DFT results

crystal  symmetry  method  cohesive energy E_c [eV/atom]  electronic DOS g(E_F) [per eV per atom]  bare linear specific-heat coefficient γ_b [mJ/(mol K²)]  mass per unit volume [g/cm3]  formation energy per atom including spin-orbit coupling [eV/atom]
Am4Pd3Cu  Pmm2, orthorhombic  r²SCAN  3.69  0.58  10.88  11.84  -0.549